DFT results

| crystal | symmetry | method | result |
|---|---|---|---|
| ScCo3Ge2 | P6/mmm | r2SCAN | unit-cell volume 82.20 Å³; number of formula units Z 1; volume per atom 13.70 Å³ |
| RuCoVSi6 | No. 107 | PBE | cell volume (18 atoms) 256.2 Å³; volume per atom 14.23 Å³ |
| GaTiSbO6 | P321 | r2SCAN+rVV10 | cell volume 278.6 Å³; number of atoms in the cell 27 |
| TaCuGa2 | P4/mmm | r2SCAN | unit cell volume (Z = 1) 58.24 Å³; volume per atom 14.56 Å³ |
| divanadium pentasulfide | No. 139 | LDA | unit cell volume 387.2 Å³; number of atoms in the cell 14 |
| Cd3InCr8AsSe3S12 | Pm | r2SCAN | volume of the unit cell 564.8 Å³; number of atoms in the cell 28 |
| Rb2PdF6 | No. 225 | PBEsol | cell volume 627.0 Å³; number of atoms in the cell 36 |
| TaMoAuAl5 | No. 25 | PET-MAD-S 1.6 (machine-learned potential) | volume of the conventional unit cell (Z = 1) 123.7 Å³ |